Simulation summary

## hexagonal BaTiSi₃O₉ (P6̄c2), T/K = 300
r2SCAN results
lattice thermal conductivity (a): 2.5 W/(m K)
lattice thermal conductivity (b): 2.5 W/(m K)
lattice thermal conductivity (c): 4.4 W/(m K)

## BP(110) [F4̄3m]/Si(100) [Fd3̄m] stack, lattice match 3
r²SCAN+rVV10 results
shortest distance across: 2.03 Å

## tetragonal Na₂AuH₅ (I4mm)
r2SCAN results
mean electron effective mass: 0.46 m_e

## rhombohedral BiScO₃ (R3̄)
r2SCAN results
net magnetic moment: 0.00 μB/atom

## Y2Au2Zn3 (C2/m)
r2SCAN results
reflectance (450 nm): 53 %
reflectance (550 nm): 59 %
reflectance (633 nm): 65 %
reflectance (650 nm): 66 %

## triclinic BeAg₂SnTe₃Se (P1)
PET-OMAD-S (machine-learned potential) results
lowest optical phonon at the zone centre (negative if imaginary): 30.98 cm⁻¹

## amorphous Si45Ge22Se33
r²SCAN with HSE06's shift results
remark: a learned potential made the glass
refractive index at 1550 nm: 3.337

## rhombohedral Cs₂Au₃Zn₃ (R3̄m)
r2SCAN results
formation energy: -0.27 eV/atom